At the r²SCAN level, a statistically disordered mixed crystal of Sc0.5Mg0.5S (space group #225) shows a heat of mixing of 50.3 meV per atom, a solid-solution interaction parameter W of 0.403 eV per shared site, a mass density of 3.13 g/cc and a (V − V_Vegard)/V_Vegard of 0.4 %.
At the r²SCAN level, a statistically disordered mixed crystal of Ti0.25Fe0.75B (space group #62) shows a heat of mixing of 34.0 meV per atom, a solid-solution interaction parameter W of 0.363 eV per shared site, a mass density of 6.14 g/cc and a (V − V_Vegard)/V_Vegard of 0.4 %.
At the r²SCAN level, a statistically disordered mixed crystal of La0.25Y0.75PtAl (space group #62) shows a heat of mixing of 9.2 meV per atom, a solid-solution interaction parameter W of 0.148 eV per shared site, a mass density of 8.89 g/cc and a (V − V_Vegard)/V_Vegard of 0.1 %.
At the r2SCAN+rVV10 level, a random alloy of Sn0.762W0.238S2 (space group P-3m1) shows a heat of mixing of 27.1 meV per atom, a solid-solution interaction parameter W of 0.448 eV per shared site, a net spin magnetization of 0.01 Bohr magnetons per atom, a mass density of 4.91 g/cc and a (V − V_Vegard)/V_Vegard of 2.4 %.
At the r2SCAN+rVV10 level, a statistically disordered mixed crystal of Zr0.762Mo0.238S2 (space group #164) shows a heat of mixing of 39.8 meV per atom, a solid-solution interaction parameter W of 0.658 eV per shared site, a net spin magnetization of 0.10 Bohr magnetons per atom, a mass density of 3.97 g/cc and a (V − V_Vegard)/V_Vegard of 1.0 %.
At the r²SCAN level, a statistically disordered mixed crystal of BaZr0.5Bi0.5O3 (space group #221) shows a heat of mixing of 8.4 meV per atom, a solid-solution interaction parameter W of 0.167 eV per shared site, a mass density of 7.10 g/cc and a (V − V_Vegard)/V_Vegard of -0.5 %.
At the r²SCAN level, a statistically disordered mixed crystal of Sc1.5Lu0.5O3 (space group #206) shows a heat of mixing of 11.7 meV per atom, a solid-solution interaction parameter W of 0.156 eV per shared site, a mass density of 5.44 g/cc and a (V − V_Vegard)/V_Vegard of 0.1 %.
At the r2SCAN+rVV10 level, a random alloy of NbS0.75Se2.25 (space group P21/m) shows a heat of mixing of 8.3 meV per atom, a solid-solution interaction parameter W of 0.059 eV per shared site, a mass density of 5.80 g/cc and a (V − V_Vegard)/V_Vegard of 0.4 %.
At the r²SCAN level, a statistically disordered mixed crystal of Zr5Si2.25Ir0.75 (space group #193) shows a heat of mixing of 53.2 meV per atom, a solid-solution interaction parameter W of 0.756 eV per shared site, a mass density of 7.08 g/cc and a (V − V_Vegard)/V_Vegard of 0.7 %.
At the r²SCAN level, a statistically disordered mixed crystal of Ti1.5Zr0.5S (space group #58) shows a heat of mixing of 29.9 meV per atom, a solid-solution interaction parameter W of 0.239 eV per shared site, a mass density of 5.27 g/cc and a (V − V_Vegard)/V_Vegard of 0.9 %.
According to r²SCAN, a statistically disordered mixed crystal of ZnO0.967S0.033 (space group #186) has a heat of mixing of 11.3 meV per atom, a solid-solution interaction parameter W of 0.700 eV per shared site, a mass density of 5.66 g/cc and a (V − V_Vegard)/V_Vegard of -0.1 %.
According to r2SCAN+rVV10, a statistically disordered mixed crystal of Sn0.743Sr0.257Te (space group #225) has a heat of mixing of 32.8 meV per atom, a solid-solution interaction parameter W of 0.343 eV per shared site, a mass density of 5.93 g/cc and a (V − V_Vegard)/V_Vegard of 1.1 %.